DFT results

[r2SCAN] tetragonal ZnMgS2 (space group I-42d): vibrational contribution to the free energy at 50 K = 43 meV atom⁻¹, vibrational contribution to the free energy at 100 K = 40 meV atom⁻¹, vibrational contribution to the free energy at 200 K = 26 meV atom⁻¹, vibrational contribution to the free energy at 298 K = 2 meV atom⁻¹, vibrational contribution to the free energy at 600 K = -111 meV atom⁻¹, vibrational contribution to the free energy at 1000 K = -320 meV atom⁻¹
[r2SCAN] orthorhombic Mg7SiN6 (space group Ibam): vibrational contribution to the free energy at 50 K = 77 meV atom⁻¹, vibrational contribution to the free energy at 100 K = 76 meV atom⁻¹, vibrational contribution to the free energy at 200 K = 71 meV atom⁻¹, vibrational contribution to the free energy at 298 K = 59 meV atom⁻¹, vibrational contribution to the free energy at 600 K = -12 meV atom⁻¹, vibrational contribution to the free energy at 1000 K = -160 meV atom⁻¹
[r2SCAN] trigonal WSc2O6 (space group P321): vibrational contribution to the free energy at 50 K = 71 meV atom⁻¹, vibrational contribution to the free energy at 100 K = 69 meV atom⁻¹, vibrational contribution to the free energy at 200 K = 62 meV atom⁻¹, vibrational contribution to the free energy at 298 K = 47 meV atom⁻¹, vibrational contribution to the free energy at 600 K = -33 meV atom⁻¹, vibrational contribution to the free energy at 1000 K = -195 meV atom⁻¹
[r²SCAN+rVV10] monoclinic C4H3AgN2O (space group P2_1/c): vibrational contribution to the free energy at 50 K = 178 meV atom⁻¹, vibrational contribution to the free energy at 100 K = 176 meV atom⁻¹, vibrational contribution to the free energy at 200 K = 169 meV atom⁻¹, vibrational contribution to the free energy at 298 K = 157 meV atom⁻¹, vibrational contribution to the free energy at 600 K = 98 meV atom⁻¹, vibrational contribution to the free energy at 1000 K = -19 meV atom⁻¹
[r2SCAN] orthorhombic Pb2OClF (space group Cmme): vibrational contribution to the free energy at 50 K = 30 meV atom⁻¹, vibrational contribution to the free energy at 100 K = 24 meV atom⁻¹, vibrational contribution to the free energy at 200 K = 0.0 meV atom⁻¹, vibrational contribution to the free energy at 298 K = -34 meV atom⁻¹, vibrational contribution to the free energy at 600 K = -181 meV atom⁻¹, vibrational contribution to the free energy at 1000 K = -436 meV atom⁻¹
[r²SCAN+rVV10] monoclinic palladium selenite (space group P2_1/m): vibrational contribution to the free energy at 50 K = 68 meV atom⁻¹, vibrational contribution to the free energy at 100 K = 66 meV atom⁻¹, vibrational contribution to the free energy at 200 K = 55 meV atom⁻¹, vibrational contribution to the free energy at 298 K = 38 meV atom⁻¹, vibrational contribution to the free energy at 600 K = -53 meV atom⁻¹, vibrational contribution to the free energy at 1000 K = -227 meV atom⁻¹
[r2SCAN] hexagonal Ta7BiO19 (space group P-6c2): vibrational contribution to the free energy at 50 K = 68 meV atom⁻¹, vibrational contribution to the free energy at 100 K = 66 meV atom⁻¹, vibrational contribution to the free energy at 200 K = 56 meV atom⁻¹, vibrational contribution to the free energy at 298 K = 39 meV atom⁻¹, vibrational contribution to the free energy at 600 K = -51 meV atom⁻¹, vibrational contribution to the free energy at 1000 K = -224 meV atom⁻¹
[r²SCAN+U+rVV10] triclinic VSnInF6 (space group P1): vibrational contribution to the free energy at 50 K = 42 meV atom⁻¹, vibrational contribution to the free energy at 100 K = 37 meV atom⁻¹, vibrational contribution to the free energy at 200 K = 19 meV atom⁻¹, vibrational contribution to the free energy at 298 K = -8 meV atom⁻¹, vibrational contribution to the free energy at 600 K = -134 meV atom⁻¹, vibrational contribution to the free energy at 1000 K = -358 meV atom⁻¹
[r2SCAN] monoclinic Sn2CaF6 (space group C2/c): vibrational contribution to the free energy at 50 K = 41 meV atom⁻¹, vibrational contribution to the free energy at 100 K = 37 meV atom⁻¹, vibrational contribution to the free energy at 200 K = 21 meV atom⁻¹, vibrational contribution to the free energy at 298 K = -4 meV atom⁻¹, vibrational contribution to the free energy at 600 K = -124 meV atom⁻¹, vibrational contribution to the free energy at 1000 K = -342 meV atom⁻¹
[r2SCAN] cubic AgBa4Sb3O12 (space group Im-3m): vibrational contribution to the free energy at 50 K = 51 meV atom⁻¹, vibrational contribution to the free energy at 100 K = 48 meV atom⁻¹, vibrational contribution to the free energy at 200 K = 33 meV atom⁻¹, vibrational contribution to the free energy at 298 K = 10 meV atom⁻¹, vibrational contribution to the free energy at 600 K = -100 meV atom⁻¹, vibrational contribution to the free energy at 1000 K = -304 meV atom⁻¹
[r2SCAN] MgInGaS4 (space group I-4): vibrational contribution to the free energy at 50 K = 41 meV atom⁻¹, vibrational contribution to the free energy at 100 K = 38 meV atom⁻¹, vibrational contribution to the free energy at 200 K = 22 meV atom⁻¹, vibrational contribution to the free energy at 298 K = -3 meV atom⁻¹, vibrational contribution to the free energy at 600 K = -122 meV atom⁻¹, vibrational contribution to the free energy at 1000 K = -337 meV atom⁻¹
[r2SCAN] monoclinic MoYN3 (space group P2_1/m): vibrational contribution to the free energy at 50 K = 73 meV atom⁻¹, vibrational contribution to the free energy at 100 K = 72 meV atom⁻¹, vibrational contribution to the free energy at 200 K = 63 meV atom⁻¹, vibrational contribution to the free energy at 298 K = 48 meV atom⁻¹, vibrational contribution to the free energy at 600 K = -34 meV atom⁻¹, vibrational contribution to the free energy at 1000 K = -198 meV atom⁻¹